Calculated properties

1. BaTiOF4 (space group Pbcm), at 300 K: r²SCAN median speed (heat carriers along the worst direction) 1.4 km/s, median lifetime (heat carriers along the worst direction) 4.8 ps
2. Li2VF6 (space group P42/mnm): HSE theoretical gap between filled and empty levels 3.437 eV, largest spin moment on one atom 0.966 μB